Simulation summary

Q: What does r2SCAN give for cubic Zr6CoCl15 in Im-3m, No. 229?
A: The formation energy is -2.00 eV per atom.

Task: estimate the SG4 result for hexagonal Sc2GeTe in P63/mmc, No. 194.
Answer: formation energy -1.09 eV per atom

Q: What does r2SCAN+rVV10 give for Ta2Te3S in P-1?
A: The formation energy is -0.59 eV per atom.

Q: What does BEEF-vdW give for hexagonal Pd2RuLa3Li3 in P-62m, No. 189?
A: The formation energy is -0.40 eV per atom.

Q: What does r2SCAN give for Zr3PdAl3Si2 in P-62m?
A: The formation energy is -0.78 eV per atom.

Q: What does r2SCAN give for trigonal Zr2ScAg2S6 in P-31m, No. 162?
A: The formation energy is -1.44 eV per atom.

Q: What does r2SCAN give for MgZnS2 in P-4m2?
A: The formation energy is -1.30 eV per atom.

Task: estimate the r2SCAN result for Cu2S in P43212.
Answer: formation energy -0.20 eV per atom
As measured, Cu2S (chalcocite, P21/c) has a formation enthalpy of -0.275 eV/atom (298.15 K).

Q: What does r2SCAN give for monoclinic Li7Au3 in C2/m, No. 12?
A: The formation energy is -0.41 eV per atom.

Q: What does r2SCAN give for monoclinic PaMnTl2S4 in P2/m, No. 10?
A: The formation energy is -1.13 eV per atom.

Q: What does r2SCAN give for orthorhombic InEu2 in Pnma, No. 62?
A: The formation energy is -0.46 eV per atom.

Q: What does r2SCAN give for Zr3MnFe8 in R3m?
A: The formation energy is -0.17 eV per atom.

Task: estimate the r2SCAN result for tetragonal Cu2CdI4 in I-42m, No. 121.
Answer: formation energy -0.56 eV per atom

Q: What does r2SCAN give for Hf5Nb13Sn8C12 in P2/m (no spin)?
A: The formation energy is -0.58 eV per atom.

Task: estimate the r2SCAN result for tetragonal Fe5ZrSi3 in P4/mmm, No. 123.
Answer: formation energy -0.40 eV per atom

Q: What does r2SCAN give for hexagonal Au6Sr2Ge3 in P-62m, No. 189?
A: The formation energy is -0.48 eV per atom.

Task: estimate the r2SCAN result for orthorhombic Ga3CoY4 in Pmm2, No. 25.
Answer: formation energy -0.54 eV per atom

Task: estimate the rev-vdW-DF2 result for trigonal ZrWSTe3 in P3m1, No. 156.
Answer: formation energy -0.54 eV per atom

Q: What does PET-OMat-S (machine-learned potential) give for monoclinic NbTa3As4 in C2, No. 5?
A: The formation energy is -0.56 eV per atom.

Q: What does r2SCAN+rVV10 give for monoclinic Ag2TlTeBr8 in P2/m, No. 10?
A: The formation energy is -0.44 eV per atom.

Task: estimate the r2SCAN+rVV10 result for monoclinic PrK2SbS4 in C2, No. 5.
Answer: formation energy -1.48 eV per atom

Q: What does B3LYP give for tetragonal SrC2?
A: The formation energy is -0.23 eV per atom.
In the lab, it shows a formation enthalpy of -84.5 kJ/mol (tetragonal, 298 K).

Q: What does PBEsol give for tetragonal Zr4HfC4N in I4/mmm, No. 139?
A: The formation energy is -1.18 eV per atom.

Task: estimate the r2SCAN+rVV10 result for monoclinic TaBr5 in C2/m, No. 12.
Answer: formation energy -1.05 eV per atom
Measurements on TaBr5 (phase not stated) find a formation enthalpy of -143 kcal/mol (298 K).